At the DFT-r2SCAN level, NaLaHf2S6 (C2/m, no. 12) shows a density of 4.50 g/cm³, an energy above competing phases of 67 meV/atom and a cohesive energy of 5.45 eV/atom. At the DFT-r2SCAN level, Ti2FeRh (Fm-3m, no. 225) shows a density of 7.47 g/cm³, an energy above competing phases of 34 meV/atom, a cohesive energy of 5.39 eV/atom and a states at Fermi level of 0.59 per eV per atom. According to DFT-PBE, kyawthuite (bismuth antimonate) has a density of 7.88 g/cm³, an energy above competing phases of -74 meV/atom and a cohesive energy of 4.28 eV/atom. According to DFT-r2SCAN, Sr2Ru3O10 (C2/m, no. 12) has a density of 5.48 g/cm³, an energy above competing phases of 76 meV/atom and a cohesive energy of 5.04 eV/atom. According to DFT-r2SCAN, Lu2ScHf6 (C2/m, no. 12) has a density of 11.45 g/cm³, an energy above competing phases of 47 meV/atom, a cohesive energy of 5.61 eV/atom and a states at Fermi level of 0.80 per eV per atom. According to DFT-PBE, TbPdSb (P63mc) has a density of 9.37 g/cm³ and a states at Fermi level of 0.12 per eV per atom. At the DFT-r2SCAN level, KMnGe (P4/nmm, no. 129) shows a density of 3.51 g/cm³, a cohesive energy of 2.84 eV/atom and a states at Fermi level of 0.281 per eV per atom. At the DFT-PBEsol level, Ti3AlB (Pm-3m) shows a density of 3.976 g/cm³, a mean distance to the nearest neighbour of 2.291 Å, a lattice constant a of 4.231 Å and a mean distance from the B site to its 6 nearest neighbours of 2.116 Å. According to DFT-PBE, CoAlV2O8 (Pm, no. 6) has a density of 4.15 g/cm³, an energy above competing phases of 122 meV/atom, a cohesive energy of 5.77 eV/atom and a states at Fermi level of 0.07 per eV per atom. At the DFT-r2SCAN level, BaSrLu2O5 (Cmcm, no. 63) shows a density of 7.77 g/cm³, an energy above competing phases of 53 meV/atom and a cohesive energy of 6.36 eV/atom. At the DFT-r2SCAN level, Ta5B3C (P6_3/mcm, no. 193) shows a density of 14.33 g/cm³, an energy above competing phases of 282 meV/atom, a cohesive energy of 7.87 eV/atom and a states at Fermi level of 0.20 per eV per atom. According to r2SCAN+rVV10, PtICl (R-3m, no. 166) has a density of 6.94 g/cm³ and a cohesive energy of 3.31 eV/atom. According to r2SCAN+D3, AgHgSCl (Pbam, no. 55) has a density of 6.47 g/cm³ and an energy above competing phases of -21 meV/atom. At the DFT-r2SCAN level, LiMo5As4 (I-4, no. 82) shows a density of 8.18 g/cm³, an energy above competing phases of 41 meV/atom, a cohesive energy of 4.45 eV/atom and a states at Fermi level of 0.47 per eV per atom. According to optB86b-vdW, HgGaI3Br (P-1, no. 2) has a density of 5.46 g/cm³. At the DFT-r2SCAN level, Zr6RuZn2 (P-62c, no. 190) shows a density of 7.15 g/cm³, an energy above competing phases of 47 meV/atom, a cohesive energy of 5.08 eV/atom and a states at Fermi level of 1.13 per eV per atom.